{"formula": "rhombohedral K₂NpB₂O₆", "sg": "R3̄m, #166", "xc": "r²SCAN", "average electron effective mass [m_e]": 18.00}
{"formula": "rhombohedral AlAgLi₂F₆", "sg": "R3, #146", "xc": "r²SCAN", "average electron effective mass [m_e]": 0.66}
{"formula": "trigonal V₂Cu₂MgBaO₈", "sg": "P3̄, #147", "xc": "GGA-PBEsol", "remark": "doubtful", "average electron effective mass [m_e]": 5.84}
{"formula": "Rb2LaDySe4", "sg": "P2/m", "xc": "r2SCAN+rVV10", "average electron effective mass [m_e]": 0.61}
{"formula": "KCdP", "sg": "P-6m2", "xc": "PBEsol+D3(BJ)", "average electron effective mass [m_e]": 0.06}
{"formula": "monoclinic CaFe₃O₁₃P₃", "sg": "P2₁/m, #11", "xc": "r2SCAN+U", "average electron effective mass [m_e]": 3.90}
{"formula": "KLaSn2O6", "sg": "P4/mmm", "xc": "BLYP", "average electron effective mass [m_e]": 0.20}
{"formula": "orthorhombic TaGaCa₄O₈", "sg": "Cmmm, #65", "xc": "GGA-PBEsol", "remark": "doubtful", "average electron effective mass [m_e]": 1.26}
{"formula": "tetragonal Mg₄KAs₃", "sg": "P4/mmm, #123", "xc": "r²SCAN", "average electron effective mass [m_e]": 0.40}
{"formula": "tetragonal MgCu₂SiSe₄", "sg": "I4̄2m, #121", "xc": "r²SCAN", "average electron effective mass [m_e]": 0.18}
{"formula": "orthorhombic CH₆N₂O₃", "sg": "Pbcn, #60", "xc": "r2SCAN+rVV10", "average electron effective mass [m_e]": 1.90}
{"formula": "triclinic C₃₀H₃₄P₂S₂", "sg": "P1, #1", "xc": "r2SCAN+rVV10", "average electron effective mass [m_e]": 17.00}
{"formula": "C14H14O2Se", "sg": "P-1", "xc": "r2SCAN+rVV10", "average electron effective mass [m_e]": 2.70}
{"formula": "tetragonal InAsO₄ (indium(III) arsenate)", "sg": "I4₁/amd, #141", "xc": "GGA-PBEsol", "average electron effective mass [m_e]": 0.22}
{"formula": "monoclinic VCoRbSe₃", "sg": "P2₁/m, #11", "xc": "r²SCAN", "average electron effective mass [m_e]": 15.00}
{"formula": "orthorhombic HgCd₂STe₂", "sg": "Imm2, #44", "xc": "TASK", "average electron effective mass [m_e]": 0.10}
{"formula": "monoclinic SrCs₂As₂O₇", "sg": "C2/c, #15", "xc": "r²SCAN", "average electron effective mass [m_e]": 0.48}
{"formula": "monoclinic ZrI₄ (zirconium tetraiodide)", "sg": "C2/c, #15", "xc": "r2SCAN+rVV10", "average electron effective mass [m_e]": 2.40}
{"formula": "MgZrIrIn", "sg": "F-43m", "xc": "TM", "average electron effective mass [m_e]": 1.06}
{"formula": "cubic NbLi₃S₄", "sg": "I4̄3m, #217", "xc": "r²SCAN", "average electron effective mass [m_e]": 1.70}
{"formula": "monoclinic Sn₂PbCs₂S₄", "sg": "C2/m, #12", "xc": "r2SCAN+rVV10", "average electron effective mass [m_e]": 0.57}
{"formula": "orthorhombic In₂SrSe₂S₂", "sg": "Cccm, #66", "xc": "r2SCAN+rVV10", "average electron effective mass [m_e]": 0.28}
{"formula": "monoclinic Ca₆Si₂NH", "sg": "P2₁/c, #14", "xc": "r²SCAN", "average electron effective mass [m_e]": 0.38}
{"formula": "rhombohedral HgK₃Cs₃Cl₈", "sg": "R3̄m, #166", "xc": "r2SCAN+rVV10", "average electron effective mass [m_e]": 0.87}
{"formula": "LaAuSnTe3", "sg": "P21/m", "xc": "r2SCAN+rVV10", "average electron effective mass [m_e]": 0.31}
{"formula": "monoclinic ZrGaF₅", "sg": "C2/c, #15", "xc": "r²SCAN", "average electron effective mass [m_e]": 4.70}
{"formula": "cubic GaCuC₄P₄", "sg": "P4̄3m, #215", "xc": "DFT-LDA", "average electron effective mass [m_e]": 1.40}
{"formula": "trigonal CoAs₂O₆", "sg": "P3̄1m, #162", "xc": "r2SCAN+U", "average electron effective mass [m_e]": 0.36}
{"formula": "trigonal MoInO₄", "sg": "P3̄m1, #164", "xc": "r2SCAN+U", "average electron effective mass [m_e]": 4.00}
{"formula": "monoclinic InP₃O₉ (indium metaphosphate)", "sg": "Cc, #9", "xc": "r²SCAN", "average electron effective mass [m_e]": 0.61}
{"formula": "orthorhombic ScCuPbSe₂S", "sg": "Cmcm, #63", "xc": "r²SCAN", "average electron effective mass [m_e]": 0.84}
{"formula": "rhombohedral MgS₂O₆", "sg": "R3, #146", "xc": "SCAN+rVV10", "average electron effective mass [m_e]": 0.78}